Formula	Symmetry	Theory	Result
Sc6Te3S2	C2	PET-OMat-S (machine-learned potential)	unit-cell volume (Z = 2) 519.2 Å³
IrK₂O₄	C2/m, #12	r²SCAN	unit-cell volume 205.1 Å³; number of formula units Z 2
RuTi₂	I4/mmm, #139	PET-OMAD-S (machine-learned potential)	unit cell volume 88.53 Å³; number of formula units Z 2
InSc₂S₄	Fd3̄m, #227	r²SCAN	unit cell volume (56 atoms) 1266 Å³
Ga₂Al₂SbAs₃	Cmm2, #35	GGA-PBE	cell volume V 404.4 Å³; number of formula units Z 2; volume per atom 25.27 Å³
AlSr₃O	Pm3̄m, #221	SevenNet-l3i5 (machine-learned potential)	conventional cell volume (5 atoms) 140.6 Å³; volume per atom 28.13 Å³
La₂Sr₃Sb₄	Pnma, #62	r²SCAN	cell volume V 1266 Å³; number of formula units Z 4
MgSi₃	Pbcm, #57	r²SCAN	volume of the conventional unit cell (80 atoms) 1644 Å³; volume per atom 20.55 Å³